DFT results

2H beta-CuCNS, [0001]–[11-20] shear strain: +3.38%
functional: DFT-HSE06
average distance from each atom to its closest neighbor: 1.476 Å
minimum distance from S to its nearest neighbors: 1.656 Å
longest S–X distance (X = first-shell neighbor): 1.656 Å

Pd5AgAu4 in P4/mmm, #123
functional: DFT-r2SCAN
ε1 at 633 nm: -7.0
imaginary part of the relative permittivity at 633 nm: 16

delafossite copper(I) gallium oxide, +1.5% axial strain in the [11-20] direction
functional: PET-OMat-S (machine-learned potential)
energy relative to the unstrained structure: 1.318 meV atom⁻¹
uniaxial stress (tension positive): 2.473 GPa

Ba3ZrRu2O9 in P63/mmc, #194, Cl_O center (next to 2 Ru), sublattice concentration 1/18
functional: DFT-PBEsol
near-Fermi-level density of states (DOS, window half-width ≈ 0.4 eV): 0.460 states/eV per atom

ordered Mg0.5Zn0.5O in Pmc21, #26, Al_Mg center
functional: DFT-HSE06
remark: further charges may be stable
(0/+1) level relative to the valence band maximum: 3.77 eV
(0/+1) level's depth below the conduction band minimum: 0.08 eV

V3CrGa2C2 in P3m1
functional: DFT-r2SCAN
largest local spin moment inside an integration sphere: 1.56 μB

yttrium monoaluminate perovskite, Y_i center
functional: r²SCAN with HSE06 band edges
unpaired electron count at charge +3: 0.00
unpaired electron count at charge +2: 1
unpaired electron count at charge +1: 0.00
unpaired electron count at charge 0: 1
unpaired electron count at charge -1: 0.00
unpaired electron count at charge -2: 1

Cs3SrAs2O6 in P-3m1, #164
functional: DFT-r2SCAN
formation energy: -1.9 eV per atom

CsRbPuBr6 in P-31c, #163
functional: r²SCAN+rVV10
effective mass of holes in the a–b plane: 7.6 m0
hole effective mass along c: 1.9 m0

LiBa3TcO6 in C2/c, #15
functional: DFT-r2SCAN
Nv at 300 K: 8.2e+19 per cm³
splitting between the top valence band and the next same-spin band: 0.10 eV
energy offset to the valence-band maximum of the other spin channel: 1.62 eV

palladium diphosphide in C2/c, #15
functional: DFT-r2SCAN
calculated min. direct gap: 0.918 eV

Sc2Zn5In in Cmcm, #63
functional: DFT-r2SCAN
dip position in the reflection spectrum: 470 nm
reflectance at the dip minimum: 42 %

Sc2PdAu3 in P4mm, #99
functional: DFT-r2SCAN
volume: 18 Å^3/atom

Zr3O3N2 in Cmcm, #63, N_O center, Wyckoff 4c, x = 0, y = 0.75, z = 0.25, in the chemical potential limit that most favors the defect
functional: r²SCAN with HSE06 band edges
remark: further charges may be stable
formation energy in the 0 charge state with the Fermi level at the valence band maximum: 1.89 eV
formation energy in the -1 charge state with the Fermi level at the valence band maximum: 2.32 eV

Ba3HfF10 in Cmcm, #63, O_F center, Wyckoff site 8g, x = 0.16, y = 0.6, z = 0.25
functional: r²SCAN with HSE06 band edges
zero-phonon line for electron capture in charge state 0: 4.90 eV
E_rel (e⁻ capture at q = 0): 2.13 eV
⟨ħω⟩ (e⁻ capture, initial q = 0): 39 meV
lower limit on the Huang–Rhys factor for electron capture by a center of charge 0: 54.9
Eem (radiative e⁻ capture, initial charge 0): 2.77 eV

Sc2Si3O9 in P-1
functional: DFT-r2SCAN
high-frequency relative permittivity: 3.17
min ω_opt(Γ): 55 cm^-1
maximum phonon frequency ω_max at Γ (with NAC): 1226 cm^-1

HfZr2Ir2CuAl3 in Amm2, #38
functional: DFT-r2SCAN
electric field gradient Vzz at Zr: 7.95 ×10²¹ V/m²
asymmetry parameter of the electric field gradient at Zr: 0.09

CaPtGeSi2 in I4mm, #107
functional: DFT-r2SCAN
avg. Bader charge (Ca): 1.43 e
avg. Bader charge (Pt): -1.97 e
avg. Bader charge (Ge): -0.45 e
avg. Bader charge (Si): 0.50 e

Ba2YGeS5 in Cmc21, #36
functional: r²SCAN with spin–orbit coupling
remark: The undoped crystal's own electrons and holes change the coefficient by 10 μV/K or more up to 10²¹ per cm³ at 300 K, up to 10²¹ at 600 K and up to 10²¹ at 900 K, and the second set's often at heavier doping and lower temperature too. Those values, of which some even have their sign reversed, hang on the overlap, and on giving electrons and holes the same relaxation time. r2SCAN can close a real gap. HSE06 gives these bands no gap
thermopower S (undoped, T = 300 K): 2 uV/K
thermopower S (undoped, T = 600 K): 0 uV/K
thermopower S (undoped, T = 900 K): 0 uV/K

SrCa2Ga in P4/mmm, #123
functional: DFT (LDA)
frequency of the lowest Γ-point optical mode (negative values denote imaginary frequencies): 62.25 cm^-1

BiScO4 in Cmmm, #65, evaluated at temperature T = 300 K
functional: DFT-r2SCAN
cubic anharmonic force as a percentage of the harmonic force at classical thermal displacements: 15
% of heat-carrying phonon scattering from 4ph processes: 4
off-diagonal contribution to lattice thermal conductivity in percent: 1

InGa2BP4 in R3m, #160, ε_biax = +0.5% in the (0001) plane
functional: GFN1-xTB (tight binding)
energy relative to the unstrained structure: 0.482 meV atom⁻¹
mean in-plane stress (negative in compression): 0.743 GPa

CaSi(BO3)2 in R-3, P on Si's site, in the growth that favours it most
functional: r²SCAN with HSE06 band edges
formation energy (EF = Eg/2): 2.09 eV

ZnInCrS4 in Imma
functional: DFT-r2SCAN
mean Cr spin moment together with the spin it induces in its surroundings: 3 μB

ordered Sc0.125Ga0.875N in Cm, #8, C_N center, site at 0.69 0 0.0, multiplicity 2, Wyckoff letter a
functional: DFT-HSE06
remark: further charges may be stable
free-to-bound emission linewidth at 300 K (electron capture in charge state 0): 0.48 eV

BaPb(SO4)2 in Pmc21, #26
functional: DFT-r2SCAN
volume: 14 Å^3/atom

KAgP2O6 in P21/c, #14
functional: DFT-r2SCAN
electric field gradient Vzz at K: -1.20 ×10²¹ V/m²
asymmetry parameter of the electric field gradient at K: 0.94
K NQCC (absolute value): 1.75 MHz
highest ν_NQR(K): 0.994 MHz
electric field gradient Vzz at Ag: 3.21 ×10²¹ V/m²
asymmetry parameter of the electric field gradient at Ag: 0.68

Mn2CoPb3 in Cmmm, #65, at the lattice parameters of Mn2CoSn3
functional: DFT-r2SCAN
magnetic moment per atom: 1.4 μB per atom

YMgRh4Al2 in P4/mmm
functional: DFT-r2SCAN
lightness (L*): 79
a* (CIELAB colour): 1
CIELAB yellow-blue coordinate b*: 13
chroma (C*ab): 13

RbCdRuBr6 in C2
functional: r²SCAN+rVV10
avg. Bader charge (Rb): 0.86 e
avg. Bader charge (Cd): 1.07 e
avg. Bader charge (Ru): 0.97 e
avg. Bader charge (Br): -0.48 e

CH8N3O3P in P21
functional: r²SCAN+rVV10
bulk elastic modulus: 18 GPa

Rb3Ag2Cl5 in Immm, #71
functional: r²SCAN+rVV10 shifted to the HSE06 gap
refractive index extrapolated to infinite wavelength: 1.74
high-frequency relative permittivity: 3.04
n at 589 nm: 1.77
long-wavelength refractive-index anisotropy: 0.046
Δn at 589 nm: 0.053
Abbe's number: 38